Simulation summary

rhombohedral ZnNiPdSr [R3m], (11-20) surface plane, 8.5 Å slab
functional: r2SCAN meta-GGA
theoretical electronic band gap: 0.00 eV

HfTa2Mo [P4/mmm]
functional: HSE06 hybrid DFT
theoretical electronic band gap: 0.00 eV

Rb2Mn3S4 [Ibam]
functional: HSE06 hybrid DFT
theoretical electronic band gap: 3.43 eV

monoclinic ThAgLiTl₂O₄ [Cm]
functional: DFT (PBEsol)
theoretical electronic band gap: 1.77 eV

orthorhombic Al₆Ru₅Fe [Immm]
functional: r2SCAN meta-GGA
theoretical electronic band gap: 0.00 eV

delafossite copper aluminum oxide [R-3m], under uniaxial strain of +1% in the [0001] direction
functional: HSE06 hybrid DFT
theoretical electronic band gap: 3.39 eV

orthorhombic K₂RbH₃ [Immm]
functional: DFT (PBEsol)
theoretical electronic band gap: 2.58 eV

tetragonal PdIrZr₆ [I4/mmm]
functional: HSE12s
theoretical electronic band gap: 0.00 eV

cubic La₃MgO [Pm-3m]
functional: DFT (PBEsol)
theoretical electronic band gap: 0.00 eV

tetragonal Fr₄PoS [P4/mmm]
functional: r2SCAN+rVV10
theoretical electronic band gap: 1.35 eV

TeSeI2 [Cm]
functional: HSE06 hybrid DFT
theoretical electronic band gap: 0.75 eV

monoclinic Ti₂V₂O₇ [C2/m], (010) surface plane, 8.6 Å slab
functional: HSE06 hybrid DFT
remark: doubtful
theoretical electronic band gap: 1.32 eV